First-principles data

At the r2SCAN meta-GGA level, BaY₂TiN₄ (Cmcm, no. 63) shows a distance to the next valence band of 0.19 eV.